Simulation summary

compound & symmetry & case & experimental value & method & calculated band gap [eV] \\
\hline
monoclinic HfSnO$_{4}$ & C2/m & (100)-oriented surface, d$_{slab}$ = 15.8 Å & - & DFT-PBE & 1.66 \\
rock-salt barium sulphide & - & at 2 gigapascals & BaS (NaCl type, Fm-3m) at ambient pressure: band gap = 3.81 eV (single crystal, 2 K, indirect, X conduction band to Gamma valence band) & rSCAN & 2.43 \\
wurtzite BP & P63mc & at 4 GPa & BP (adamantine, F-43m) at ambient pressure: band gap = 2.0 eV (300 K) & B3LYP & 2.45 \\
zinc-blende CdTe & F-43m & - & band gap = 1.56 eV (bulk) & HSE03 & 1.27 \\